DFT results

- K4(H3PO4)(HSO4)2(SO4) in P1: r2SCAN second-order elastic constant C<sub>45</sub> -2.7 GPa, second-order elastic constant C<sub>46</sub> -0.9 GPa, second-order elastic constant C<sub>56</sub> 0.3 GPa
- KBiSSe in R3m, no. 160: evGW@r2SCAN calculated band gap E<sub>g</sub> 2.32 eV
- Mg2Ga2Se2S3 in P-3m1, holes: HSE06 + SOC Seebeck coefficient at 900 K and a carrier concentration of 1e+18 cm⁻³ 744 uV/K, Seebeck coefficient at 900 K and a carrier concentration of 1e+19 cm⁻³ 546 uV/K, Seebeck coefficient at 900 K and a carrier concentration of 1e+20 cm⁻³ 348 uV/K, Seebeck coefficient at 900 K and a carrier concentration of 1e+21 cm⁻³ 155 uV/K
- CdHg<sub>3</sub>Se<sub>3</sub>Te in Cm, no. 8: PET-OMAD-S (machine-learned potential) Θ<sub>D</sub> (elastic) 141.0 K